r²SCAN shifted to the HSE06 gap run on AgVOF4 in P21/c finished: long-wavelength limit of the optical refractive index n_∞ = 1.90, electronic dielectric constant = 3.61, refractive index at a wavelength of 589 nm = 1.98, static electronic birefringence = 0.109, optical anisotropy Δn (589 nm) = 0.123, Abbe number = 14